DFT results

Q: What does r2SCAN meta-GGA give for GaMn on amorphous ZrO2 (remark: a learned potential made the glass)?
A: The work function of the parted electrode is 4.42 eV and the unrelaxed work of separation is 0.833 J/m².